Calculated properties

r²SCAN gives Al5 Co4 Cu1 (No. 166) (+3% biaxial strain in the (0001) plane) a density of electronic states g(E) within roughly 0.2 eV on either side of the Fermi level of 0.611 states/eV per atom, a strain-induced change in total energy of 25.83 meV atom⁻¹ and a mean biaxial stress (tension positive) of 11.32 GPa. HSEsol+SOC gives Ag2 Cu3 Ta1 (No. 99) (at 16 GPa) a density of electronic states g(E) within roughly 0.2 eV on either side of the Fermi level of 0.405 states/eV per atom. HSE predicts that TiNbCAs (P63mc) has a density of electronic states g(E) within roughly 0.2 eV on either side of the Fermi level of 0.191 states/eV per atom. LDA gives the (110) surface of TaVWSi6 (Fmm2) (7.9 Å film) a density of electronic states g(E) within roughly 0.2 eV on either side of the Fermi level of 0.490 states/eV per atom. HSE gives Al1 Ca1 Cu2 (No. 166) a density of electronic states g(E) within roughly 0.2 eV on either side of the Fermi level of 0.351 states/eV per atom and a Fermi-surface average of vF of 8.968 10⁵ m/s. r²SCAN predicts that B1 La1 Pd3 (No. 221) has a density of electronic states g(E) within roughly 0.2 eV on either side of the Fermi level of 0.786 states/eV per atom. GGA-PBEsol gives Cu1 Pd2 Sn1 (No. 123) (at 2 GPa) a density of electronic states g(E) within roughly 0.2 eV on either side of the Fermi level of 0.382 states/eV per atom and a Fermi-surface average of vF of 7.058 10⁵ m/s. GGA-PBEsol gives NbRu4Al3 (Pmmm) a density of electronic states g(E) within roughly 0.2 eV on either side of the Fermi level of 0.581 states/eV per atom, a GH of 111.2 GPa, a polycrystalline Young's modulus (Hill) of 287.2 GPa, a polycrystalline Poisson's ratio ν (Hill average) of 0.291, a polycrystalline longitudinal elastic wave velocity vl of 6.588 km s⁻¹ and a speed of sound (shear waves, polycrystal) of 3.577 km s⁻¹. LDA gives In2 Sn2 Te5 (No. 164) a density of electronic states g(E) within roughly 0.2 eV on either side of the Fermi level of 0.313 states/eV per atom. mBEEF predicts that RuFeO3 (Amm2) (remark: not the ground state) has a density of electronic states g(E) within roughly 0.2 eV on either side of the Fermi level of 0.333 states/eV per atom, a spin polarization ratio near the Fermi energy of -77.12 % and a largest on-site spin moment of 3.999 μ_B. HSE predicts that Nb1 P1 V1 (No. 189) has a density of electronic states g(E) within roughly 0.2 eV on either side of the Fermi level of 0.332 states/eV per atom. WC+SOC predicts that B2 CaHg has a density of electronic states g(E) within roughly 0.2 eV on either side of the Fermi level of 0.627 states/eV per atom and a Fermi-surface average of vF of 6.265 10⁵ m/s. MS-PBEl predicts that Mg1 Ti5 (No. 187) (at 15 GPa) has a density of electronic states g(E) within roughly 0.2 eV on either side of the Fermi level of 0.842 states/eV per atom. M06-SX predicts that Hg2 Mg1 Te3 (No. 164) has a density of electronic states g(E) within roughly 0.2 eV on either side of the Fermi level of 0.348 states/eV per atom. WC predicts that TaZnGa2 (P4/mmm) has a density of electronic states g(E) within roughly 0.2 eV on either side of the Fermi level of 0.492 states/eV per atom and a Fermi-surface average of vF of 6.342 10⁵ m/s. GGA-PBEsol gives C3 Nb1 Ta1 Ti2 (No. 160) a density of electronic states g(E) within roughly 0.2 eV on either side of the Fermi level of 0.482 states/eV per atom. GGA-PBEsol gives La3 S1 Te2 (No. 164) (at 6 GPa) a density of electronic states g(E) within roughly 0.2 eV on either side of the Fermi level of 0.612 states/eV per atom, a basal-plane Drude plasma energy ħω_p of 3.982 eV, a directionally averaged resistivity–mean free path product of 16.49 10⁻¹⁶ Ω m², a product of resistivity and electron mean free path in the ab plane of 17.31 10⁻¹⁶ Ω m² and a c-axis resistivity scaling figure of merit (ρ0λ) of 15.05 10⁻¹⁶ Ω m². MS0 gives the (10-10) In1 La1 Rh1 surface (No. 189) (13.1 Å film) a density of electronic states g(E) within roughly 0.2 eV on either side of the Fermi level of 0.681 states/eV per atom. SOGGA predicts that BaFe2C2 (I4/mmm) (+1.5% biaxial strain in the (001) plane) has a density of electronic states g(E) within roughly 0.2 eV on either side of the Fermi level of 0.566 states/eV per atom, a strain-induced change in total energy of 6.685 meV atom⁻¹ and a mean biaxial stress (tension positive) of 5.411 GPa. optPBE-vdW gives Au1 Ba1 In3 (No. 107) (+2% biaxial strain in the (110) plane, other dimensions held) a density of electronic states g(E) within roughly 0.2 eV on either side of the Fermi level of 0.450 states/eV per atom, a strain-induced change in total energy of 6.248 meV atom⁻¹ and a mean biaxial stress (tension positive) of 1.745 GPa. MGGAC gives Al1 Ga1 (No. 221) a density of electronic states g(E) within roughly 0.2 eV on either side of the Fermi level of 0.382 states/eV per atom and a Fermi-surface average of vF of 17.12 10⁵ m/s. HSE predicts that Zr3In (Pm-3n) has a density of electronic states g(E) within roughly 0.2 eV on either side of the Fermi level of 0.918 states/eV per atom. r²SCAN+D3(BJ) predicts that PtTiTe3S (P3m1) has a density of electronic states g(E) within roughly 0.2 eV on either side of the Fermi level of 0.530 states/eV per atom, a spin polarization ratio near the Fermi energy of 65.73 %, a GH of 18.42 GPa, a polycrystalline Young's modulus (Hill) of 47.36 GPa, an elastic modulus C11 of 104.0 GPa and an elastic modulus C12 of 43.93 GPa. BLYP gives the (100) Au2 Bi1 Sn1 surface (No. 59) (8.8 Å film) (remark: doubtful) a density of electronic states g(E) within roughly 0.2 eV on either side of the Fermi level of 0.481 states/eV per atom.